First-principles data

| Crystal | Symmetry | Functional | Result |
|---|---|---|---|
| K2SrCeTe4 | P2/m | r2SCAN+rVV10 | K 3p orbital occupancy per atom 6.0; occupied K 3p band center relative to the valence band maximum -13.42 eV; Ce 5d orbital occupancy per atom 2.1; Ce 4f orbital occupancy per atom 1.1; occupied Ce 4f band center relative to the valence band maximum -0.60 eV; Te 5s orbital occupancy per atom 1.8 |
| Cs2IrBr2F4 | #139 | r2SCAN+rVV10 | F 2p orbital occupancy per atom 5.6; occupied F 2p band center relative to the valence band maximum -4.66 eV |
| K8Sb2Te | #71 | r2SCAN+rVV10 | Te 5s orbital occupancy per atom 1.8; occupied Te 5s band center relative to the valence band maximum -10.39 eV; Te 5p orbital occupancy per atom 5.3; occupied Te 5p band center relative to the valence band maximum -2.03 eV |
| NaLi2NpBr6 | #146 | r2SCAN+U | Np 6d orbital occupancy per atom 1.7; Np 5f orbital occupancy per atom 4.2; occupied Np 5f band center relative to the valence band maximum -0.35 eV; Br 4p orbital occupancy per atom 5.5; occupied Br 4p band center relative to the valence band maximum -2.38 eV |
| Na2NiRhO4 | P2/m | r2SCAN+U | Ni 3d orbital occupancy per atom 8.2; band center ε_3d − E_F of occupied Ni states -3.35 eV; Rh 4d orbital occupancy per atom 7.1; band center ε_4d − E_F of occupied Rh states -3.08 eV; O 2p orbital occupancy per atom 5.1; band center ε_2p − E_F of occupied O states -3.73 eV |
| Tm4Ni13C4 | Cmmm | DFT-r2SCAN | Tm 5d orbital occupancy per atom 2.2; band center ε_5d − E_F of occupied Tm states -2.97 eV; Ni 3d orbital occupancy per atom 8.8; band center ε_3d − E_F of occupied Ni states -2.20 eV; C 2p orbital occupancy per atom 3.5; band center ε_2p − E_F of occupied C states -5.71 eV |
| MnPdTiSe4 | #8 | DFT-r2SCAN | Se 4p orbital occupancy per atom 4.6; band center ε_4p − E_F of occupied Se states -3.64 eV |
| Hf3PdAl3Si2 | #189 | DFT-r2SCAN | Si 3p orbital occupancy per atom 2.9; band center ε_3p − E_F of occupied Si states -4.01 eV |
| La3Sc2Ge3 | #193 | DFT-r2SCAN | Ge 4s orbital occupancy per atom 1.4; band center ε_4s − E_F of occupied Ge states -8.03 eV; Ge 4p orbital occupancy per atom 3.1; band center ε_4p − E_F of occupied Ge states -1.94 eV |